Calculated properties

When Be1 Te4 Zn3 in P$\bar{4}$3m is calculated with HSE06, the optical permittivity ε$_{opt}$ is 7.21, the refractive index is 2.69, the optical anisotropy Δn is 0.000, the below-bandgap Fresnel reflectance is 0.209 and the electronic dipole polarizability is 34.3 Å³ per formula unit. We ran r2SCAN on Ba2 O10 P2 U1 in P$\bar{1}$ (evaluated at temperature T = 300 K) and found that its lattice component of thermal conductivity (κ$_{l}$) is 1.1 W/m·K, its lattice thermal conductivity κ$_{l}$ in the absence of isotopic disorder is 1.1 W/m·K, its lattice thermal conductivity at a grain size of 100 nm is 0.93 W/m·K, its lattice thermal diffusivity is 0.61 mm²/s, its volumetric heat capacity at constant volume is 1.85 MJ/(m³ K) and its anharmonic phonon linewidth as a percentage of phonon frequency (weighted by heat capacity) is 4.1. When Dy3 S8 Tl4 Y1 in R$\bar{3}$m is calculated with r2SCAN+rVV10, the m$_{e}$* (DOS) is 2.4 m_e, the conduction band effective density of states N$_{c}$ at 300 K is 9.2e+19 cm⁻³, the CB1–CB2 separation is 0.00 eV, the effective mass (holes) is 0.36 m_e, the density of states effective mass of holes is 0.40 m_e and the VB effective density of states at 300 K is 6.4e+18 cm⁻³. When Ni1 O6 V2(20$\bar{3}$) in C2/m is calculated with r2SCAN+U, the E$_{surf}$ is 0.7 J/m^2. When monoclinic GaAlO3 in C2/m is calculated with r2SCAN, the ν of the strongest IR band is 601 cm^-1, the integrated molar absorption coefficient of the strongest IR band is 826 km/mol, the IR intensity summed over all modes is 3559 km/mol and the highest polar LO phonon frequency is 851 cm^-1. We ran PET-MAD-S 1.6 (machine-learned potential) on Cl2 Cs1 I1 Li2 in P2$_{1}$/m and found that its volume is 31 Å³ per atom. When Sb replacing Sn (Sb$_{\mathrm{Sn}}$) in S2 Sn1 in Fd$\bar{3}$m is calculated with the study of a defect in HSE06 (with r2SCAN's lattice and size correction), the donor ionisation energy E$_{C}$ − E$_{D}$ calculated with HSE06 is 0.61 eV, the HSE06 defect acceptor level above the VBM is 1.75 eV and the HSE06 ionization energy of the deepest defect level, measured from the nearer band edge is 0.61 eV. We ran HSE06 on O replacing N (O$_{\mathrm{N}}$) in Al2 N1 P1 in Pmc2$_{1}$ (on 1 of 16 sublattice sites) and found that its substitutional energy is -0.9 eV. When monolayer WS2 on NbC(100) is calculated with r2SCAN+rVV10 with HSE06 band edges (remark: this method failed a lab check: a barrier's change between two contacts, against spectra), the n-type Schottky barrier is 0.217 eV and the p-type Schottky barrier is 1.85 eV. When Dy on Cu's site in Cu3TaTe4 in P-43m is calculated with r2SCAN+rVV10 with HSE06 band edges, the number of unpaired non-4f electrons (q = +2) is 0.00, the number of unpaired non-4f electrons (q = +1) is 1 and the number of unpaired non-4f electrons (q = -1) is 1. We ran r2SCAN+rVV10 on Ba1 Ca1 Ga1 Rh1 in R3m and found that its bulk modulus B is 27 GPa. We ran r2SCAN+rVV10 on Cl8 Na1 Sn2 Y1 in P2/m and found that its energy above the ground-state hull is 47 meV/atom, its cohesion energy is 3.73 eV/atom, its density is 3.06 g cm⁻³ and its formation energy with SOC is -1.820 eV/atom. When Ge3 Rh1 Y3 in C2/m is calculated with r2SCAN, the electronic DOS at the Fermi energy is 0.45 per eV per atom. We ran r2SCAN + SOC on FrTl3Cl4 in Cmmm and found that its r2SCAN band gap with spin-orbit coupling is 2.83 eV. We ran PBEsol on Ga2SSe2 in Imm2 (+2% biaxial strain in the (001) plane) and found that its volume is 24 Å³ per atom. We ran r2SCAN on Al7 Cu2 La2 Y1 in R$\bar{3}$m and found that its spectral width of the hyperbolic regime is 0.00 eV and its average interband ε₂ between 800 and 2500 nm is 39. When Ce1 S3 Sc1 in Cmcm is calculated with r2SCAN, the site-projected magnetic moment of Ce is 0.96 μB. We ran PBEsol on a neutral Ta monovacancy (V$_{\mathrm{Ta}}$) (site 1 of 2) in Al1 La1 O8 Ta2 in Cm (relative to the pure elements, supercell of 24 atoms) (remark: doubtful) and found that its ΔE$_{f}$ is 14.7 eV. We ran r2SCAN on ζ-Ta4C3 in R-3m and found that its lattice mismatch strain on AlN(0001) (best symmetry-preserving match) is 0.9 %, its minimum coincidence cell area A$_{min}$ on AlN(0001) for misfit up to 2% is 8 Å², its epitaxial strain on AlN(0001) (best simple symmetry-preserving lattice match) is 0.9 % and its misfit strain for the best simple lattice match to AlN(0001) is 0.9 %. When Cr8 P8 Rb1 Sr5 in Cm is calculated with r2SCAN+rVV10, the shear elastic modulus is 20 GPa and the Young's modulus of elasticity is 49 GPa. When a neutral Y monovacancy (V$_{\mathrm{Y}}$) (13-fold site) in Ru1 Y8 in P$\bar{6}$2m (simulation box of 27 atoms) is calculated with r2SCAN, the mean outward relaxation of the nearest neighbours around the defect is -0.004 Å and the largest host-atom relaxation distance is 0.291 Å. When Mg3 Nb2 O8 in R$\bar{3}$m is calculated with r2SCAN+rVV10, the formation energy from the elements is -3.0 eV/atom. When Ga4 Ti2 Y1 in I4/mmm is calculated with r2SCAN, the bulk resistivity times mean free path along the axis where the product is largest is 24.2 ×10⁻¹⁶ Ω m². When Cr2 Se6 Te1 Tl2 in C2/m is calculated with r2SCAN+rVV10 shifted to the HSE06 gap, the RI at 589 nm (close to the ab-plane normal) is 3.85, the refractive index for 589 nm light polarised at an angle of 4° to the a-axis is 4.32 and the refractive index along the b axis at 589 nm is 4.79.